DFT results

Within r2SCAN meta-GGA, Al3Mn8Hf (P3m1) is found to have an E_hull of 121 meV atom⁻¹, a cohesive energy (E_coh) of 3.68 eV atom⁻¹, a DOS at the Fermi level of 0.69 per eV per atom, a Sommerfeld parameter γ from the bare DOS at EF of 19.6 mJ/(mol K²), a density of 6.74 g/cm³ and a heat of formation with spin-orbit effects included of -0.105 eV atom⁻¹.

Au7Mg12Ca2 (P-6) was studied in r2SCAN meta-GGA, where its E_hull equals 0.0 meV atom⁻¹, its cohesive energy (E_coh) equals 2.88 eV atom⁻¹, its DOS at the Fermi level equals 0.40 per eV per atom, its Sommerfeld parameter γ from the bare DOS at EF equals 19.9 mJ/(mol K²), its density equals 6.61 g/cm³ and its heat of formation with spin-orbit effects included equals -0.580 eV atom⁻¹.

AuP2 (C2/c) was studied in r2SCAN meta-GGA, where its E_hull equals 56 meV atom⁻¹, its cohesive energy (E_coh) equals 3.48 eV atom⁻¹, its DOS at the Fermi level equals 0.39 per eV per atom, its Sommerfeld parameter γ from the bare DOS at EF equals 2.73 mJ/(mol K²), its density equals 7.69 g/cm³ and its heat of formation with spin-orbit effects included equals -0.095 eV atom⁻¹.

Fe9W2Ta (R-3m) was studied in r2SCAN meta-GGA, where its E_hull equals 198 meV atom⁻¹, its cohesive energy (E_coh) equals 5.32 eV atom⁻¹, its DOS at the Fermi level equals 0.83 per eV per atom, its Sommerfeld parameter γ from the bare DOS at EF equals 23.5 mJ/(mol K²), its density equals 11.3 g/cm³ and its heat of formation with spin-orbit effects included equals 0.171 eV atom⁻¹.

SnInAu3 (Pmmn) was studied in r2SCAN meta-GGA, where its E_hull equals 26 meV atom⁻¹, its cohesive energy (E_coh) equals 3.33 eV atom⁻¹, its DOS at the Fermi level equals 0.37 per eV per atom, its Sommerfeld parameter γ from the bare DOS at EF equals 4.40 mJ/(mol K²), its density equals 12.88 g/cm³ and its heat of formation with spin-orbit effects included equals -0.145 eV atom⁻¹.

SrCrN3 (Cmcm) was studied in r2SCAN meta-GGA, where its E_hull equals 123 meV atom⁻¹, its cohesive energy (E_coh) equals 4.64 eV atom⁻¹, its DOS at the Fermi level equals 0.08 per eV per atom, its Sommerfeld parameter γ from the bare DOS at EF equals 0.95 mJ/(mol K²) and its density equals 4.33 g/cm³.

Within r2SCAN meta-GGA, InNbPd2 (P4/mmm) is found to have an E_hull of 74 meV atom⁻¹, a cohesive energy (E_coh) of 4.64 eV atom⁻¹, a DOS at the Fermi level of 0.65 per eV per atom, a Sommerfeld parameter γ from the bare DOS at EF of 6.12 mJ/(mol K²) and a density of 10.41 g/cm³.

Within r2SCAN meta-GGA, MoTiP2 (Imm2) is found to have an E_hull of 31 meV atom⁻¹, a cohesive energy (E_coh) of 5.25 eV atom⁻¹, a DOS at the Fermi level of 0.12 per eV per atom, a Sommerfeld parameter γ from the bare DOS at EF of 1.08 mJ/(mol K²) and a density of 5.80 g/cm³.

Within r2SCAN+rVV10, CoBi3 (P21/c) is found to have an E_hull of 133 meV atom⁻¹, a cohesive energy (E_coh) of 3.03 eV atom⁻¹, a DOS at the Fermi level of 0.45 per eV per atom, a Sommerfeld parameter γ from the bare DOS at EF of 4.24 mJ/(mol K²), a density of 10.84 g/cm³ and a heat of formation with spin-orbit effects included of 0.177 eV atom⁻¹.

Within r2SCAN+rVV10, Eu4AsS3 (I4/mmm) is found to have an E_hull of 0.0 meV atom⁻¹, a cohesive energy (E_coh) of 4.98 eV atom⁻¹, a DOS at the Fermi level of 1.12 per eV per atom, a Sommerfeld parameter γ from the bare DOS at EF of 21.12 mJ/(mol K²) and a density of 6.33 g/cm³.

Au4SrBa (P6/mmm) was studied in r2SCAN meta-GGA, where its E_hull equals 3 meV atom⁻¹, its cohesive energy (E_coh) equals 3.72 eV atom⁻¹, its DOS at the Fermi level equals 0.31 per eV per atom, its Sommerfeld parameter γ from the bare DOS at EF equals 4.32 mJ/(mol K²), its density equals 10.42 g/cm³ and its heat of formation with spin-orbit effects included equals -0.786 eV atom⁻¹.

Within r2SCAN meta-GGA, CrPdPt3 (C2/m) is found to have an E_hull of 57 meV atom⁻¹, a cohesive energy (E_coh) of 5.14 eV atom⁻¹, a DOS at the Fermi level of 0.90 per eV per atom, a Sommerfeld parameter γ from the bare DOS at EF of 10.60 mJ/(mol K²), a density of 16.64 g/cm³ and a heat of formation with spin-orbit effects included of -0.206 eV atom⁻¹.

CuCaBaGeSi2 (Fmmm) was studied in r2SCAN meta-GGA, where its E_hull equals 52 meV atom⁻¹, its cohesive energy (E_coh) equals 4.05 eV atom⁻¹, its DOS at the Fermi level equals 0.16 per eV per atom, its Sommerfeld parameter γ from the bare DOS at EF equals 2.28 mJ/(mol K²) and its density equals 4.38 g/cm³.

CoTi2Zr (Pnma) was studied in r2SCAN meta-GGA, where its E_hull equals 84 meV atom⁻¹, its cohesive energy (E_coh) equals 5.07 eV atom⁻¹, its DOS at the Fermi level equals 0.98 per eV per atom, its Sommerfeld parameter γ from the bare DOS at EF equals 9.24 mJ/(mol K²) and its density equals 6.07 g/cm³.

Within r2SCAN meta-GGA, Y4CoPd3 (P4/mmm) is found to have an E_hull of 26 meV atom⁻¹, a cohesive energy (E_coh) of 4.88 eV atom⁻¹, a DOS at the Fermi level of 0.56 per eV per atom, a Sommerfeld parameter γ from the bare DOS at EF of 10.56 mJ/(mol K²) and a density of 7.26 g/cm³.

Pd7Li (Fm-3m) was studied in r2SCAN meta-GGA, where its E_hull equals 0.0 meV atom⁻¹, its cohesive energy (E_coh) equals 3.95 eV atom⁻¹, its DOS at the Fermi level equals 1.12 per eV per atom, its Sommerfeld parameter γ from the bare DOS at EF equals 21.04 mJ/(mol K²) and its density equals 10.7 g/cm³.